DFT results

Crystal & Space group & System & Theory & Remark & Result & measured \\
\hline
C14H12CoN2O10 & P-1 & at 4 GPa & PBEsol+DMFT & - & maximum PM-phase persistent d-shell moment 2.826 μB; largest instantaneous d-shell moment m$_{inst}$ 2.860 μB & - \\
PbTiO3/CaSnO3 on NaNbO3(001) & - & - & a dielectric-dependent hybrid with spin–orbit coupling & - & valence band offset (PbTiO$_3$ relative to CaSnO$_3$) 1.97 eV; computed E$_g$(PbTiO$_3$) 2.35 eV; computed E$_g$(CaSnO$_3$) 5.27 eV & - \\
InGa2Te2Se & Cm & -3% biaxial strain in the (001) plane & HISS+SOC & - & computed energy band gap 1.89 eV & - \\
Na$_3$LuSi$_2$O$_7$ & P6$_3$/m & - & r2SCAN meta-GGA & - & shortest Si–O distance 1.61 Å; shortest Lu–O distance 2.19 Å; shortest Na–O distance 2.24 Å & - \\
V$_4$P$_3$ & C2/m & - & r2SCAN meta-GGA & - & density of states at the Fermi level 0.53 per eV per atom & - \\
CuGaSe$_2$ & P$\bar{4}$m2 & - & HSE06 hybrid DFT & - & computed E$_g$^dir 0.968 eV & CuGaSe2 (chalcopyrite, I-42d): band gap = 1.63 eV (298 K, one of two listed values) \\
a-Si$_{0.31}$As$_{0.24}$Se$_{0.45}$ & - & - & r2SCAN+rVV10 & a learned potential made the glass & harmonic heat capacity at 500 K 0.384 J/g·K; harmonic heat capacity at 600 K 0.389 J/g·K & - \\
Ca$_3$PtAg$_2$ & Cmmm & - & r2SCAN meta-GGA & - & DOS(E$_F$) (with SOC) 0.60 per eV per atom & - \\